K₃TbDy₂O₆ [C2/m, monoclinic] | hybrid DFT (HSE06) (remark: 4f levels left out) | computed energy band gap 5.5 eV
Sr₂Ni₂CoFeN₄ [P1̄, triclinic] | DFT (r2SCAN) | computed energy band gap 0.0 eV